Calculated properties

* Sr3Fe2O5 [Cmmm, no. 65]: r2SCAN linear response, Monte Carlo antiferromagnetic ordering temperature T_N from linear-response exchange parameters 245 K
* ZrTiAs [I4/mmm, no. 139]: linear response in r2SCAN total EPC strength 0.21
* RbKO [P4/nmm, no. 129]: r2SCAN+rVV10 calculated bandgap 2.6 eV
* YAlN2 [P3m1, no. 156]: r2SCAN+rVV10 volume 13 Å^3/atom